Calculated properties

BaAs₂P in C2/m
functional: derived from HSE06 and from an estimate of the branch point (r2SCAN)
shifted CNL position E_CNL − E_V: 0.278 eV